- Ga4Pt3MnCa2 (space group P-4m2): DFT (r2SCAN) plasma energy 3.43 eV, vF,rms 4.22 ×10⁵ m/s, resistivity–mean free path product (ρλ) 18.6 ×10⁻¹⁶ Ω m², lowest Drude plasma frequency 2.38 eV, ωp,max 3.85 eV, resistivity scaling figure of merit ρλ for the best axis 14.7 ×10⁻¹⁶ Ω m²
- GaInScCa (space group P4mm): DFT (r2SCAN) plasma energy 4.54 eV, vF,rms 6.16 ×10⁵ m/s, resistivity–mean free path product (ρλ) 15.7 ×10⁻¹⁶ Ω m², lowest Drude plasma frequency 4.43 eV, ωp,max 4.76 eV, resistivity scaling figure of merit ρλ for the best axis 13.2 ×10⁻¹⁶ Ω m²
- TiMn4Al3 (space group P4/mmm): DFT (r2SCAN) plasma energy 4.60 eV, vF,rms 4.73 ×10⁵ m/s, resistivity–mean free path product (ρλ) 12.4 ×10⁻¹⁶ Ω m², lowest Drude plasma frequency 3.31 eV, ωp,max 5.13 eV, resistivity scaling figure of merit ρλ for the best axis 9.90 ×10⁻¹⁶ Ω m²
- ZnAuMg (space group P63/mmc): DFT (r2SCAN) plasma energy 7.73 eV, vF,rms 12.1 ×10⁵ m/s, resistivity–mean free path product (ρλ) 10.3 ×10⁻¹⁶ Ω m², lowest Drude plasma frequency 6.98 eV, ωp,max 8.08 eV, resistivity scaling figure of merit ρλ for the best axis 9.51 ×10⁻¹⁶ Ω m²